Simulation summary

Crystal  Symmetry  Theory  Wavenumber of the lowest-lying q = 0 optical phonon computed with an ML potential (negative for an unstable mode) [cm-1]  Maximum phonon frequency at Γ from a machine-learned interatomic potential (no NAC) [cm-1]  Minimum phonon frequency over cell-doubling q-points with a machine-learned interatomic potential (negative values denote imaginary frequencies) [cm-1]  Largest imaginary phonon frequency from a machine-learning potential (given as negative, 0 if none) [cm-1]  Phonon ω_max (MLIP) [cm-1]  Mean phonon frequency ⟨ω⟩ (MLIP) [cm-1]
Pb2BeSi2O7  P-421m  a learned potential, harmonic, on a structure that the potential relaxed and DFT didn't  39  1037  41  0  1083  441